We ran r²SCAN on AlCa3Na3P4 (#186) and found that its upper bound on the polarization switching barrier is 87.4 meV per atom, its upper limit on the depth of the polar energy well is 87.4 meV per atom and its total-energy difference E(nonpolar reference) − E(polar) is 87.4 meV per atom.
When AlN (#160) is calculated with r²SCAN, the upper bound on the polarization switching barrier is 335 meV per atom, the upper limit on the depth of the polar energy well is 153 meV per atom, the upper bound on the ideal switching field is 147 MV/cm and the total-energy difference E(nonpolar reference) − E(polar) is 153 meV per atom.